Calculated properties

ordered CuIn0.5Ga0.5S2 (I-4), +1.5% axial strain in the [110] direction by WC => theoretical band gap 0.33 eV